DFT results

[r²SCAN+U] NiGeF6 [R-3], at T = 600 K: cubic-to-harmonic force ratio in percent at classical thermal displacements = 23, percentage contribution of four-phonon processes to the scattering of heat-carrying phonons = 18, Wigner coherence term as a percentage of total κL = 11
[r2SCAN] SrCaYRuO6 [Pc], at T = 300 K: cubic-to-harmonic force ratio in percent at classical thermal displacements = 15, percentage contribution of four-phonon processes to the scattering of heat-carrying phonons = 11, Wigner coherence term as a percentage of total κL = 17
[r²SCAN+rVV10] Te2Se [P63mc], at 300 K: cubic-to-harmonic force ratio in percent at classical thermal displacements = 18, percentage contribution of four-phonon processes to the scattering of heat-carrying phonons = 10, Wigner coherence term as a percentage of total κL = 7
[r²SCAN+rVV10] CsNaTe [P4/nmm], at T = 300 K: cubic-to-harmonic force ratio in percent at classical thermal displacements = 26, percentage contribution of four-phonon processes to the scattering of heat-carrying phonons = 16, Wigner coherence term as a percentage of total κL = 4
[r2SCAN] CaCu3O4 [Cmmm], at T = 300 K: cubic-to-harmonic force ratio in percent at classical thermal displacements = 20, percentage contribution of four-phonon processes to the scattering of heat-carrying phonons = 13, Wigner coherence term as a percentage of total κL = 9
[r2SCAN] CuMnIn4S8 [R3m], at 300 K: cubic-to-harmonic force ratio in percent at classical thermal displacements = 20, percentage contribution of four-phonon processes to the scattering of heat-carrying phonons = 7, Wigner coherence term as a percentage of total κL = 7
[r2SCAN] LiAg3Ir2O6 [C2/m], at T = 300 K: cubic-to-harmonic force ratio in percent at classical thermal displacements = 17, percentage contribution of four-phonon processes to the scattering of heat-carrying phonons = 14, Wigner coherence term as a percentage of total κL = 7
[r²SCAN+rVV10] Te2O3F2 [P-1], at T = 300 K: cubic-to-harmonic force ratio in percent at classical thermal displacements = 14, percentage contribution of four-phonon processes to the scattering of heat-carrying phonons = 6, Wigner coherence term as a percentage of total κL = 9